* SrMnGa2O6 [C2/c]: r2SCAN+U ΔHf -2.30 eV/atom
* Ba8Sr7Bi8PtIn8O48 [P1]: B3LYP ΔHf -1.91 eV/atom
* Nd2Zr3O9 [P-1]: DFT (r2SCAN) ΔHf -3.75 eV/atom
* Mo3Mn [P4/nmm]: DFT (r2SCAN) ΔHf 0.05 eV/atom
* PaNp2O6 [Immm]: DFT (r2SCAN) ΔHf -3.81 eV/atom
* ZnNi4O5 [Immm]: r2SCAN+U ΔHf -1.30 eV/atom
* aluminum monotelluride (AlTe) [Fmm2]: rev-vdW-DF2 ΔHf -0.38 eV/atom
* Li2SrI4 [C2/m]: r2SCAN+rVV10 ΔHf -1.59 eV/atom
* lutetium oxybromide (LuOBr), 2D form: SevenNet-l3i5+D3(BJ) (machine-learned potential) ΔHf -3.10 eV/atom
* lithium orthoniobate (Li3NbO4) [C2/m]: DFT (r2SCAN) ΔHf -2.61 eV/atom
* Mn6Ni5Cu25 [P4/mmm]: DFT (r2SCAN) ΔHf -0.05 eV/atom
* ordered GaSn0.5Ge0.5S3 [Fdd2]: r2SCAN0 ΔHf -0.62 eV/atom
* perovskite calcium hafnate: DFT (r2SCAN) ΔHf -3.65 eV/atom; vs expt.: formation enthalpy -433 kcal/mol (298 K)
* Tb7PtI12 [R-3]: r2SCAN+rVV10 ΔHf -1.52 eV/atom
* AcP2 [Cc]: r2SCAN+rVV10 ΔHf -1.25 eV/atom
* Sr2NiGe [R3m]: r2SCAN+rVV10 ΔHf -0.41 eV/atom